Q: What does r2SCAN+U give for the (001) surface of Mn2GeO4 (Imma) (remark: may be polar)?
A: The E_surf is 0.9 J/m².

Task: estimate the r2SCAN meta-GGA result for AmRa2K3O6 (C2/m).
Answer: 3p orbital population per K atom (occupied states) 5.9, centre of gravity of the occupied K 3p states with respect to the top of the valence band -13.51 eV, 6d orbital population per Am atom (occupied states) 1.6, centre of gravity of the occupied Am 6d states with respect to the top of the valence band -2.70 eV, 5f orbital population per Am atom (occupied states) 5.8 and centre of gravity of the occupied Am 5f states with respect to the top of the valence band -1.21 eV